Crystal & Space group & System & Theory & Remark & Result \\
\hline
orthorhombic Ag1 Te1 Tl1 & Pnma & substitutional I on the Te site (ITe) & DFT-HSE06 & - & transition level above valence band (+1/0) 1.08 eV; transition level below conduction band (+1/0) 0.00 eV \\
B2CS & I-42d & F on S's site & r²SCAN with HSE06 band edges & - & transition level above valence band (+1/0) 1.76 eV; transition level below conduction band (+1/0) 0.46 eV \\
Mg6ZrO8 & Fm-3m & O vacancy, site 24e at 0.24 0 0 & DFT-HSE06 & The perfect crystal gains by a distortion that a defect or a carrier set off in another calculation, so it is probably unstable at 0 K, and these numbers are for the undistorted form & transition level above valence band (+2/+1) 2.84 eV; transition level below conduction band (+2/+1) 3.37 eV; transition level above valence band (+1/0) 3.95 eV; transition level below conduction band (+1/0) 2.27 eV; transition level above valence band (0/-1) 5.80 eV; transition level below conduction band (0/-1) 0.42 eV \\
tetragonal O4 Sn2 Ti1 & P4$_2$/mbc & substitutional Nb on the Ti site (NbTi) & DD-RSH-CAM & - & transition level above valence band (+1/0) 1.39 eV; transition level below conduction band (+1/0) 0.93 eV \\
HgCd3Te4 & I-42m & Li on Hg's site & r²SCAN+rVV10 with HSE06 band edges & - & transition level above valence band (0/-1) 0.04 eV; transition level below conduction band (0/-1) 1.11 eV \\
triclinic As1 In3 Se6 & P$\bar{1}$ & Se on the As site (SeAs) & DD-RSH-CAM & - & transition level above valence band (+1/0) 0.77 eV; transition level below conduction band (+1/0) 0.83 eV; transition level above valence band (0/-1) 1.05 eV; transition level below conduction band (0/-1) 0.55 eV \\
monoclinic Mg2 O8 Pt3 & C2/m & missing Pt atom (VPt), 2a (0, 0, 0) & DFT-HSE06 & further charges may be stable & transition level above valence band (-3/-4) 2.74 eV; transition level below conduction band (-3/-4) 0.30 eV \\
ordered Hf$_{0.5}$Zr$_{0.5}$O$_2$ & Pc & Ta–Sr defect pair (TaHf–SrHf), chemically ordered alloy & PBE0 & - & transition level above valence band (-1/-2) 5.40 eV; transition level above valence band (-2/-3) 5.68 eV \\
tetragonal germanium oxide & - & substitutional Mn on the Ge site (MnGe) & r²SCAN with HSE06 band edges & - & transition level above valence band (0/-1) 3.20 eV; transition level below conduction band (0/-1) 0.54 eV \\
YSc3O6 & P21/m & O vacancy, site 2e at 0.47 0.25 0.1 & r²SCAN with HSE06 band edges & further charges may be stable & transition level above valence band (+2/+1) 3.30 eV; transition level below conduction band (+2/+1) 0.97 eV; transition level above valence band (+1/0) 3.91 eV; transition level below conduction band (+1/0) 0.36 eV \\
triclinic Hf3 O12 Sn1 Sr4 & P$\bar{1}$ & missing Sn atom (VSn) & DFT-HSE06 & - & transition level above valence band (0/-4) 1.79 eV; transition level below conduction band (0/-4) 4.14 eV \\
orthorhombic Al1 Lu3 O6 & Cmc2$_1$ & Lu self-interstitial (Lu$_\text{i}$) & DFT-HSE06 & - & transition level above valence band (+3/+1) 4.00 eV; transition level below conduction band (+3/+1) 1.79 eV; transition level above valence band (+1/0) 5.51 eV; transition level below conduction band (+1/0) 0.28 eV; transition level above valence band (0/-2) 5.63 eV; transition level below conduction band (0/-2) 0.16 eV \\